First-principles data

Within MACE-MPA-0 (machine-learned potential), AgCu₂O₄ (Imma) is found to have a cell volume V of 367.3 Å³ and a number of formula units Z of 4.
Ba5Ga5Si (P-6m2) was studied in r2SCAN, where its unit cell volume equals 331.6 Å³ and its number of formula units Z equals 1.
Within HSE06, MgNiIr₅CdB₂ (P2/m) is found to have a unit cell volume (Z = 2) of 258.6 Å³ and a volume per atom of 12.93 Å³.
Within AM05, L12 TiPd₃ is found to have a volume of the unit cell of 57.60 Å³, a number of atoms in the cell of 4 and a volume per atom of 14.40 Å³.
Within MACE-MPA-0 (machine-learned potential), La₂YNi₂B₂N₃ (I4/mmm) is found to have a volume of the unit cell of 272.5 Å³ and a number of formula units Z of 2.
Within MS-B86bl, RuIrNi₂Al₄ (Pmm2) is found to have a volume of the conventional unit cell of 101.7 Å³ and a number of formula units Z of 1.
Within PBE, titanium monosulfide (P6̄m2) is found to have a volume of the unit cell (2 atoms) of 29.76 Å³.
Within r2SCAN, CsK3 (P63/mmc) is found to have a unit cell volume of 704.8 Å³, a number of formula units Z of 2 and a volume per atom of 88.10 Å³.
Within PBE, Sb₂S₂Te (I4/mmm) is found to have a unit-cell volume of 258.3 Å³ and a number of atoms in the cell of 10.
Al₃BP₄ (R3m) was studied in HSE06, where its cell volume (hexagonal axes, Z = 3) equals 439.3 Å³ and its volume per atom equals 18.31 Å³.
PrVO3 (Pnma) was studied in r2SCAN+rVV10, where its unit-cell volume (20 atoms) equals 236.2 Å³ and its volume per atom equals 11.81 Å³.
Sc₂ZrN₂ (R3̄m) was studied in r2SCAN, where its volume of the conventional unit cell (hexagonal axes, Z = 3) equals 216.9 Å³ and its volume per atom equals 14.46 Å³.